{"formula": "NiRh5Ga4", "sg": "P4/mmm", "xc": "r2SCAN meta-GGA", "mean Bader atomic volume of nickel [Å3]": 10.4, "mean Bader atomic volume of rhodium [Å3]": 16.0, "mean Bader atomic volume of gallium [Å3]": 10.7}
{"formula": "Ca3Cu4Zn4", "sg": "Immm", "xc": "r2SCAN meta-GGA", "mean Bader atomic volume of calcium [Å3]": 14.3, "mean Bader atomic volume of copper [Å3]": 21.4, "mean Bader atomic volume of zinc [Å3]": 20.3}
{"formula": "Zn₂Au₂Ag₃", "sg": "No. 71", "xc": "r2SCAN meta-GGA", "mean Bader atomic volume of silver [Å3]": 17.0, "mean Bader atomic volume of gold [Å3]": 19.6, "mean Bader atomic volume of zinc [Å3]": 13.3}
{"formula": "ordered Mg₀.₅Cd₀.₅O", "sg": "No. 166", "xc": "r2SCAN meta-GGA", "mean Bader atomic volume of magnesium [Å3]": 4.7, "mean Bader atomic volume of cadmium [Å3]": 13.3, "mean Bader atomic volume of oxygen [Å3]": 13.3}
{"formula": "MnW₇", "sg": "No. 166", "xc": "r2SCAN meta-GGA", "mean Bader atomic volume of tungsten [Å3]": 16.1, "mean Bader atomic volume of manganese [Å3]": 11.7}
{"formula": "Pt₆Rh₂Ta", "sg": "No. 136", "xc": "r2SCAN meta-GGA", "mean Bader atomic volume of tantalum [Å3]": 11.2, "mean Bader atomic volume of rhodium [Å3]": 13.9, "mean Bader atomic volume of platinum [Å3]": 16.1}
{"formula": "Ga₅Mg", "sg": "No. 12", "xc": "r2SCAN meta-GGA", "mean Bader atomic volume of magnesium [Å3]": 6.5, "mean Bader atomic volume of gallium [Å3]": 20.5}
{"formula": "GaPd₃Y₂Si₄", "sg": "No. 115", "xc": "r2SCAN meta-GGA", "mean Bader atomic volume of yttrium [Å3]": 15.2, "mean Bader atomic volume of palladium [Å3]": 20.6, "mean Bader atomic volume of gallium [Å3]": 15.2, "mean Bader atomic volume of silicon [Å3]": 15.9}
{"formula": "C₁₅H₈ClFO₂", "sg": "No. 2", "xc": "r²SCAN+rVV10", "mean Bader atomic volume of carbon [Å3]": 10.1, "mean Bader atomic volume of hydrogen [Å3]": 6.3, "mean Bader atomic volume of oxygen [Å3]": 16.3, "mean Bader atomic volume of chlorine [Å3]": 29.6, "mean Bader atomic volume of fluorine [Å3]": 15.8}
{"formula": "PaZn₂Br₈", "sg": "No. 12", "xc": "r²SCAN+rVV10", "mean Bader atomic volume of zinc [Å3]": 13.4, "mean Bader atomic volume of protactinium [Å3]": 20.8, "mean Bader atomic volume of bromine [Å3]": 39.2}
{"formula": "LaCuAuGa2", "sg": "Imm2", "xc": "r2SCAN meta-GGA", "mean Bader atomic volume of lanthanum [Å3]": 22.2, "mean Bader atomic volume of copper [Å3]": 15.9, "mean Bader atomic volume of gold [Å3]": 24.1, "mean Bader atomic volume of gallium [Å3]": 18.1}
{"formula": "InTl₂RbBr₄", "sg": "No. 10", "xc": "r²SCAN+rVV10", "mean Bader atomic volume of rubidium [Å3]": 28.3, "mean Bader atomic volume of thallium [Å3]": 33.4, "mean Bader atomic volume of indium [Å3]": 32.7, "mean Bader atomic volume of bromine [Å3]": 41.5}
{"formula": "Pd₄YCa", "sg": "No. 216", "xc": "r2SCAN meta-GGA", "mean Bader atomic volume of calcium [Å3]": 13.2, "mean Bader atomic volume of yttrium [Å3]": 16.2, "mean Bader atomic volume of palladium [Å3]": 20.7}
{"formula": "SnRh₂P", "sg": "No. 14", "xc": "r2SCAN meta-GGA", "mean Bader atomic volume of rhodium [Å3]": 16.1, "mean Bader atomic volume of tin [Å3]": 17.7, "mean Bader atomic volume of phosphorus [Å3]": 13.7}
{"formula": "Fe₂Sb₃Te", "sg": "No. 6", "xc": "r2SCAN meta-GGA", "mean Bader atomic volume of iron [Å3]": 13.0, "mean Bader atomic volume of antimony [Å3]": 24.7, "mean Bader atomic volume of tellurium [Å3]": 26.3}
{"formula": "ordered Ba₀.₁₂₅Sr₀.₅Ca₀.₃₇₅", "sg": "No. 123", "xc": "r2SCAN meta-GGA", "mean Bader atomic volume of barium [Å3]": 49.7, "mean Bader atomic volume of strontium [Å3]": 37.6, "mean Bader atomic volume of calcium [Å3]": 71.4}